La₂SeSCl₂ (space group Pmn2₁) was studied in r2SCAN+D4, where its static relative permittivity equals 19.4. Within DFT-r2SCAN, VMnRu₂ (space group P4/mmm) is found to have an absolute value of eQV_zz/h at the manganese nucleus of 9.79 MHz, a highest ν_NQR(Mn) of 2.91 MHz, an electric field gradient V_zz at Ru of -2.31 ×10²¹ V/m², a Ru-site field-gradient asymmetry parameter of 0.42, an absolute value of eQV_zz/h at the ruthenium nucleus of 25.7 MHz and a highest ν_NQR(Ru) of 7.46 MHz. Fr2Ni2Br3Cl3 (space group R-3m) (on the lattice of Fr2Pd2Br3Cl3) was studied in DFT-r2SCAN, where its average distance from each atom to its closest neighbor equals 2.793 angstrom and its Ni-site bond length averaged over the 6 nearest neighbours equals 2.592 angstrom. Li₂ZnGeO₄ (space group Pc) was studied in DFT-r2SCAN, where its highest linear electro-optical (Pockels) coefficient equals 1.48 pm/V, its maximum electro-optic figure of merit n³r equals 8.20 pm/V and its maximum n³r/ε with ε along the applied field equals 1.17 pm/V. Ba₃Ta₂S₇ (space group I4/mmm) was studied in r2SCAN+rVV10, where its imaginary part of the dielectric constant due to interband transitions at 0.5 eV equals 0.85, its imaginary part of the dielectric constant due to interband transitions at 0.75 eV equals 2.5, its imaginary part of the dielectric constant due to interband transitions at 1 eV equals 11, its imaginary part of the dielectric constant due to interband transitions at 1.25 eV equals 8.9, its imaginary part of the dielectric constant due to interband transitions at 1.5 eV equals 1.7 and its imaginary part of the dielectric constant due to interband transitions at 2 eV equals 1.1. Substitutional As on the Si site (AsSi) (site 1 of 3) in ZrTi₂Pt₃Si₃ (space group P3m1) (1/12 substitution) was studied in DFT-PBEsol, where its substitution energy E_sub equals 1.04 eV. Within r2SCAN+rVV10 with HSE06 band edges, a Mg(OH)₂/PtSeS van der Waals heterostructure is found to have a band offset CBM(Mg(OH)₂) − CBM(PtSeS) of 3.49 eV. Ni₅Cu₂Zn (space group I4/mmm) was studied in DFT-r2SCAN (remark: metallic, and in good metals electrons carry most of the heat), where its B/G equals 2.55, its longitudinal sound velocity v_L equals 5.63 km/s, its transverse speed of sound equals 2.86 km/s, its mean acoustic wave velocity equals 3.20 km/s, its Debye temperature (Θ_D) equals 429 K and its theoretical minimum κ_L equals 1.3 W/mK. CdFe(SO4)2 (space group C2/m) was studied in r2SCAN+U, where its calculated energy gap equals 3.09 eV. HfTiSnO₆ (space group P2₁/c) was studied in DFT-r2SCAN, where its V/N equals 11.4 Å3/atom. Within DFT-HSE06, substitutional N on the S site (NS) in Ac₃Si₂S₈I (space group C2/c) (8f (0.15, 0.1, 0.85)) (remark: further charges may be stable) is found to have a (0/-) level relative to the valence band maximum of 0.65 eV and a (0/-) level's depth below the conduction band minimum of 3.36 eV. Within DFT-r2SCAN, NaAg2SbO4 (space group P4122) is found to have a V/N of 13.6 Å3/atom. Ge substituting for Te (6-fold site) in Bi2Te3-type In2Te3 (space group R-3m) (1 in 21) was studied in PBEsol+D3(BJ), where its near-Fermi-level density of states (DOS, window half-width ≈ 0.4 eV) equals 0.464 states/eV per atom. HfIrAgSn (space group I4̄m2) was studied in DFT-HSE06, where its calculated direct band gap equals 1.427 eV. In₃GaNSb₃ (space group Pm) was studied in DFT-HSE06, where its calculated energy gap equals 0.00 eV. AgGaSnSe4 (space group I-4) was studied in r2SCAN+rVV10, where its V/N equals 26.7 Å3/atom. Within vdW-DF-cx, Cd2Fe3Si (space group R-3m) (+2.4% biaxial strain in the (0001) plane) is found to have a near-Fermi-level density of states (DOS, window half-width ≈ 0.2 eV) of 0.775 states/eV per atom, a spin polarization near the Fermi level of -56.05 %, a maximum atom-resolved spin moment of 2.072 Bohr magnetons and a half-trace of the in-plane stress tensor (compression negative) of 5.608 GPa. KH₂F₃ (space group C2/c) was studied in r2SCAN shifted to the HSE06 gap, where its RI (long-wavelength limit) equals 1.35, its high-frequency dielectric constant ε_∞ equals 1.82, its refractive index n (λ = 589 nm) equals 1.35, its static electronic birefringence equals 0.053, its optical anisotropy Δn (589 nm) equals 0.054 and its Abbe value equals 130. Experimentally, KH2F3 (phase not stated) has a refractive index of 1.311 (at 589 nm, middle principal value). A neutral interstitial N atom (Nᵢ) in La₅Pb₃S (space group P6₃/mcm) (36 atoms/cell) was studied in DFT-r2SCAN, where its largest displacement magnitude among host-lattice atoms equals 0.198 angstrom. La₂YZrP₄ (space group P2/m) was studied in DFT-r2SCAN, where its DOS at the Fermi level equals 0.23 per eV per atom. Within DFT-r2SCAN, La₂MgRh₄As₃ (space group P4̄m2) is found to have a spectral position of the reflectivity minimum of 700 nm and a reflectivity at the dip of 44 %. La₂ON (space group R3̄m) was studied in DFT-r2SCAN, where its absolute value of eQV_zz/h at the oxygen nucleus equals 0.157 MHz, its highest ν_NQR(O) equals 0.047 MHz, its electric field gradient V_zz at N equals 0.20 ×10²¹ V/m², its N-site field-gradient asymmetry parameter equals 0.00, its absolute value of eQV_zz/h at the nitrogen nucleus equals 0.097 MHz and its highest ν_NQR(N) equals 0.073 MHz. Sr₃In₂Al₂ (space group Immm) was studied in DFT-r2SCAN, where its hyperbolic bandwidth equals 0.00 eV and its average interband ε₂ between 800 and 2500 nm equals 20. Within r2SCAN+rVV10, Li₃NbO₄(110) (I4̄3m) grown on ErAuSn(110) (F4̄3m) is found to have a work of interfacial separation of 1.50 J/m2, a shortest distance across the interface of 2.18 angstrom and an interface dipole potential step ΔV of -1.26 eV. Within DFT-r2SCAN, MgZr₃Co₄ (space group R3̄m) is found to have a formation energy per atom of -0.24 eV per atom. La2Y3S4 (space group C2/m) was studied in DFT-r2SCAN, where its 450 nm reflectance equals 35 %, its 550 nm reflectance equals 46 %, its 633 nm reflectance equals 62 % and its 650 nm reflectance equals 64 %. Within DFT-PBEsol, HfPdAl₂ (space group P4/mmm) is found to have a lowest optical phonon frequency at Γ (imaginary shown as negative) of 113.6 1/cm, a phonon-limited basal-plane resistivity at 300 K of 12.73 μΩ-cm, a c-axis electron-phonon resistivity at 300 K of 14.67 μΩ-cm, a λ of 0.317 and a mean free path l_e of conduction electrons at 300 K of 9.543 nm. Within r2SCAN+rVV10, NbN(100) (Fm3̄m) grown on TcP₃(100) (Pnma) (remark: this method failed a lab check: work of separation) is found to have a work of interfacial separation of 1.80 J/m2. Within DFT-r2SCAN, LiIrSe2 (space group P-3m1) (remark: doubtful) is found to have an effective mass of electrons of 0.35 m₀. BaCaZr2O6 (space group Imm2) was studied in DFT-r2SCAN, where its a-axis hole effective mass equals 2.0 m₀, its hole effective mass along the c axis equals 2.2 m₀ and its m_h* along b equals 4.3 m₀. Within DFT-r2SCAN, Ni₅Se₈ (space group F4̄3m) is found to have an electron occupation of the 3d subshell per nickel atom of 8.6, a Ni 3d-band center vs. E_F (occupied states) of -2.71 eV, an electron occupation of the 4p subshell per selenium atom of 4.4 and a Se 4p-band center vs. E_F (occupied states) of -3.90 eV. BaSr₂CaSeS₃ (space group Pm) was studied in AM05, where its harmonic mean of the directional hole effective masses equals 0.503 m₀ and its ΔH_mix relative to BaSr₂CaSe₄ (P2/m) and BaSr₂CaS₄ (P2/m) equals 10.93 meV atom⁻¹.